Computed values

C14H22Cl4N4 (P-1) by r2SCAN+rVV10 -> 2p orbital population per C atom (occupied states) 2.8, band center ε_2p − E_VBM of occupied C states -5.14 eV, 1s orbital population per H atom (occupied states) 0.6, band center ε_1s − E_VBM of occupied H states -5.79 eV, 2p orbital population per N atom (occupied states) 3.4, band center ε_2p − E_VBM of occupied N states -6.76 eV
Cs2UBr4F2 (C2/m) by r2SCAN+U -> 5p orbital population per Cs atom (occupied states) 6.0, band center ε_5p − E_VBM of occupied Cs states -7.56 eV, 6d orbital population per U atom (occupied states) 1.5, band center ε_6d − E_VBM of occupied U states -3.63 eV, 5f orbital population per U atom (occupied states) 2.7, band center ε_5f − E_VBM of occupied U states -1.02 eV
LaNi2Pt3 (P6/mmm, No. 191) by r2SCAN meta-GGA -> 5d orbital population per Pt atom (occupied states) 8.9, platinum 5d band centre (filled states only, Fermi level at zero) -3.71 eV
ScTa2Ru2 (Cmcm, No. 63) by r2SCAN meta-GGA -> 3d orbital population per Sc atom (occupied states) 1.8, scandium 3d band centre (filled states only, Fermi level at zero) -2.44 eV, 5d orbital population per Ta atom (occupied states) 3.9, tantalum 5d band centre (filled states only, Fermi level at zero) -2.79 eV, 4d orbital population per Ru atom (occupied states) 7.4, ruthenium 4d band centre (filled states only, Fermi level at zero) -3.10 eV
Zr5Ga6 (Cmmm, No. 65) by r2SCAN meta-GGA -> 4d orbital population per Zr atom (occupied states) 3.0, zirconium 4d band centre (filled states only, Fermi level at zero) -1.56 eV, 4s orbital population per Ga atom (occupied states) 1.0, gallium 4s band centre (filled states only, Fermi level at zero) -6.89 eV, 4p orbital population per Ga atom (occupied states) 2.4, gallium 4p band centre (filled states only, Fermi level at zero) -2.68 eV
La2CoInO6 (P21/c, No. 14) by r2SCAN+U -> 5d orbital population per La atom (occupied states) 1.1, band center ε_5d − E_VBM of occupied La states -2.55 eV, 4f orbital population per La atom (occupied states) 0.2, band center ε_4f − E_VBM of occupied La states -1.70 eV, 3d orbital population per Co atom (occupied states) 7.1, band center ε_3d − E_VBM of occupied Co states -1.85 eV
trizinc diantimonide (P-421m, No. 113) by r2SCAN meta-GGA -> 3d orbital population per Zn atom (occupied states) 10, zinc 3d band centre (filled states only, Fermi level at zero) -7.86 eV, 5s orbital population per Sb atom (occupied states) 1.8, antimony 5s band centre (filled states only, Fermi level at zero) -9.71 eV, 5p orbital population per Sb atom (occupied states) 4.4, antimony 5p band centre (filled states only, Fermi level at zero) -3.03 eV
UPt3 (P63/mmc) by r2SCAN meta-GGA -> 6d orbital population per U atom (occupied states) 3.0, uranium 6d band centre (filled states only, Fermi level at zero) -3.89 eV, 5f orbital population per U atom (occupied states) 2.8, uranium 5f band centre (filled states only, Fermi level at zero) -1.24 eV, 5d orbital population per Pt atom (occupied states) 8.8, platinum 5d band centre (filled states only, Fermi level at zero) -3.50 eV
La4Pd12In (Im-3m) by r2SCAN meta-GGA -> 5s orbital population per In atom (occupied states) 1.1, indium 5s band centre (filled states only, Fermi level at zero) -6.40 eV, 5p orbital population per In atom (occupied states) 2.2, indium 5p band centre (filled states only, Fermi level at zero) -2.67 eV
Nb2CoRu5B2 (P4/mbm) by r2SCAN meta-GGA -> 4d orbital population per Nb atom (occupied states) 4.0, niobium 4d band centre (filled states only, Fermi level at zero) -2.98 eV, 3d orbital population per Co atom (occupied states) 7.4, cobalt 3d band centre (filled states only, Fermi level at zero) -3.63 eV, 4d orbital population per Ru atom (occupied states) 7.2, ruthenium 4d band centre (filled states only, Fermi level at zero) -3.12 eV
Co6NiAs4 (P-6m2, No. 187) by r2SCAN meta-GGA -> 3d orbital population per Co atom (occupied states) 8.0, cobalt 3d band centre (filled states only, Fermi level at zero) -1.96 eV, 3d orbital population per Ni atom (occupied states) 8.9, nickel 3d band centre (filled states only, Fermi level at zero) -1.58 eV, 4s orbital population per As atom (occupied states) 1.6, arsenic 4s band centre (filled states only, Fermi level at zero) -12.56 eV
Ca3Co4Ga4 (I-43m, No. 217) by r2SCAN meta-GGA -> 3d orbital population per Co atom (occupied states) 7.9, cobalt 3d band centre (filled states only, Fermi level at zero) -2.10 eV, 4s orbital population per Ga atom (occupied states) 1.5, gallium 4s band centre (filled states only, Fermi level at zero) -6.43 eV, 4p orbital population per Ga atom (occupied states) 2.8, gallium 4p band centre (filled states only, Fermi level at zero) -2.28 eV
Ni4ZnIn (C2/m, No. 12) by r2SCAN meta-GGA -> 5p orbital population per In atom (occupied states) 2.7, indium 5p band centre (filled states only, Fermi level at zero) -4.06 eV
SrNiAl4 (Cmcm) by r2SCAN meta-GGA -> 3d orbital population per Ni atom (occupied states) 8.9, nickel 3d band centre (filled states only, Fermi level at zero) -2.33 eV, 3p orbital population per Al atom (occupied states) 2.3, aluminum 3p band centre (filled states only, Fermi level at zero) -2.90 eV
Gd4RhIn (F-43m, No. 216) by r2SCAN meta-GGA -> 5s orbital population per In atom (occupied states) 1.1, indium 5s band centre (filled states only, Fermi level at zero) -5.60 eV, 5p orbital population per In atom (occupied states) 2.3, indium 5p band centre (filled states only, Fermi level at zero) -1.99 eV
CoSbTe (P2/m, No. 10) by r2SCAN meta-GGA -> 5s orbital population per Te atom (occupied states) 1.8, tellurium 5s band centre (filled states only, Fermi level at zero) -12.21 eV, 5p orbital population per Te atom (occupied states) 4.1, tellurium 5p band centre (filled states only, Fermi level at zero) -4.12 eV
Rb2CeYSe4 (P2/m, No. 10) by r2SCAN+rVV10 -> 4p orbital population per Se atom (occupied states) 4.9, band center ε_4p − E_VBM of occupied Se states -2.76 eV
Li2BaMg2Si2 (R-3m, No. 166) by r2SCAN meta-GGA -> 5p orbital population per Ba atom (occupied states) 6.0, barium 5p band centre (filled states only, Fermi level at zero) -13.96 eV, 3p orbital population per Si atom (occupied states) 4.4, silicon 3p band centre (filled states only, Fermi level at zero) -1.76 eV
BaEu(OH)2Cl2 (P3m1, No. 156) by r2SCAN meta-GGA -> 5p orbital population per Ba atom (occupied states) 5.9, band center ε_5p − E_VBM of occupied Ba states -14.61 eV, 5d orbital population per Eu atom (occupied states) 0.8, band center ε_5d − E_VBM of occupied Eu states -5.92 eV, 4f orbital population per Eu atom (occupied states) 7.0, band center ε_4f − E_VBM of occupied Eu states -0.15 eV
CsSr2Cl5 (Immm) by r2SCAN+rVV10 -> 5p orbital population per Cs atom (occupied states) 6.0, band center ε_5p − E_VBM of occupied Cs states -6.40 eV, 3p orbital population per Cl atom (occupied states) 5.8, band center ε_3p − E_VBM of occupied Cl states -1.37 eV
YSBr (Pmmn) by r2SCAN+rVV10 -> 4d orbital population per Y atom (occupied states) 1.7, 3p orbital population per S atom (occupied states) 4.8, band center ε_3p − E_VBM of occupied S states -1.46 eV, 4p orbital population per Br atom (occupied states) 5.4, band center ε_4p − E_VBM of occupied Br states -1.70 eV
PbCeBr6 (R-3) by r2SCAN+rVV10 -> 6s orbital population per Pb atom (occupied states) 2.0, band center ε_6s − E_VBM of occupied Pb states -6.34 eV, 6p orbital population per Pb atom (occupied states) 1.3, 5d orbital population per Ce atom (occupied states) 2.0, 4f orbital population per Ce atom (occupied states) 1.0, band center ε_4f − E_VBM of occupied Ce states -0.90 eV
La8Sb3AsTe4 (R-3m, No. 166) by r2SCAN+rVV10 -> 5d orbital population per La atom (occupied states) 2.1, 4f orbital population per La atom (occupied states) 0.2, lanthanum 4f band centre (filled states only, Fermi level at zero) -2.07 eV, 5s orbital population per Sb atom (occupied states) 1.5, antimony 5s band centre (filled states only, Fermi level at zero) -9.29 eV, 5p orbital population per Sb atom (occupied states) 3.7
GdY3Ni4 (Pm) by r2SCAN meta-GGA -> 5d orbital population per Gd atom (occupied states) 2.3, gadolinium 5d band centre (filled states only, Fermi level at zero) -2.04 eV, 4f orbital population per Gd atom (occupied states) 7.0, gadolinium 4f band centre (filled states only, Fermi level at zero) -5.09 eV, 4d orbital population per Y atom (occupied states) 2.1, yttrium 4d band centre (filled states only, Fermi level at zero) -1.99 eV
Tl3Pu2TiSe6 (C2/m, No. 12) by r2SCAN+rVV10 -> 6s orbital population per Tl atom (occupied states) 1.9, band center ε_6s − E_VBM of occupied Tl states -5.19 eV, 6p orbital population per Tl atom (occupied states) 0.9, 6d orbital population per Pu atom (occupied states) 2.0, 5f orbital population per Pu atom (occupied states) 5.4, band center ε_5f − E_VBM of occupied Pu states -0.84 eV
magnesium indium sulfide (I-42m, No. 121) by r2SCAN+rVV10 -> 5s orbital population per In atom (occupied states) 0.9, band center ε_5s − E_VBM of occupied In states -5.88 eV, 5p orbital population per In atom (occupied states) 1.5, 3p orbital population per S atom (occupied states) 4.8, band center ε_3p − E_VBM of occupied S states -1.76 eV
indium (I4/mmm, No. 139) by r2SCAN meta-GGA -> 5s orbital population per In atom (occupied states) 1.3, indium 5s band centre (filled states only, Fermi level at zero) -4.48 eV, 5p orbital population per In atom (occupied states) 1.7, indium 5p band centre (filled states only, Fermi level at zero) -3.64 eV
TaPd9Sb2 (P4/mmm) by r2SCAN meta-GGA -> 5d orbital population per Ta atom (occupied states) 3.6, tantalum 5d band centre (filled states only, Fermi level at zero) -3.76 eV, 4d orbital population per Pd atom (occupied states) 9.3, palladium 4d band centre (filled states only, Fermi level at zero) -3.30 eV, 5s orbital population per Sb atom (occupied states) 1.6, antimony 5s band centre (filled states only, Fermi level at zero) -10.10 eV
Ca3CoGa3Ge2 (P-62m, No. 189) by r2SCAN meta-GGA -> 3d orbital population per Co atom (occupied states) 7.8, cobalt 3d band centre (filled states only, Fermi level at zero) -1.86 eV, 4s orbital population per Ga atom (occupied states) 1.3, gallium 4s band centre (filled states only, Fermi level at zero) -6.14 eV, 4p orbital population per Ga atom (occupied states) 2.5, gallium 4p band centre (filled states only, Fermi level at zero) -2.79 eV
ZrPdIn2 (Cmcm, No. 63) by r2SCAN meta-GGA -> 5p orbital population per In atom (occupied states) 2.3, indium 5p band centre (filled states only, Fermi level at zero) -3.32 eV
LiBi(BO3)2 (R-3, No. 148) by r2SCAN meta-GGA -> 6s orbital population per Bi atom (occupied states) 1.1, band center ε_6s − E_VBM of occupied Bi states -9.39 eV, 6p orbital population per Bi atom (occupied states) 1.1, band center ε_6p − E_VBM of occupied Bi states -4.80 eV, 2p orbital population per B atom (occupied states) 1.0, band center ε_2p − E_VBM of occupied B states -4.15 eV
Fe2PaWO8 (I-4m2, No. 119) by r2SCAN+U -> 3d orbital population per Fe atom (occupied states) 5.9, band center ε_3d − E_VBM of occupied Fe states -4.87 eV, 6d orbital population per Pa atom (occupied states) 1.5, band center ε_6d − E_VBM of occupied Pa states -4.89 eV, 5f orbital population per Pa atom (occupied states) 1.5, band center ε_5f − E_VBM of occupied Pa states -3.01 eV